{"formula": "Zn2Ge2Sb3As", "sg": "C2, no. 5", "xc": "r²SCAN", "magnetic moment per atom [μB per atom]": 0.00}
{"formula": "rock salt NpSe", "xc": "DFT-LDA", "magnetic moment per atom [μB per atom]": 2.00}
{"formula": "SrPd4Ag8", "sg": "I4/mmm, no. 139", "xc": "r²SCAN", "magnetic moment per atom [μB per atom]": 0.00}
{"formula": "KTi7C26S14", "sg": "P3, no. 143", "xc": "r2SCAN+rVV10", "magnetic moment per atom [μB per atom]": 0.00}
{"formula": "MnCdS2", "sg": "P-4m2, no. 115", "xc": "rev-vdW-DF2", "remark": "not the ground state", "magnetic moment per atom [μB per atom]": 1.25}
{"formula": "TaVO4", "sg": "Cmmm, no. 65", "xc": "r2SCAN+U", "magnetic moment per atom [μB per atom]": 0.00}
{"formula": "MnCu3Zn4", "sg": "P4/mmm, no. 123", "case": "+1.5% biaxial strain in the (100) plane", "xc": "GGA-PBEsol", "magnetic moment per atom [μB per atom]": 0.33}
{"formula": "TaPd2Ge3", "sg": "Pbam, no. 55", "xc": "r²SCAN", "magnetic moment per atom [μB per atom]": 0.00}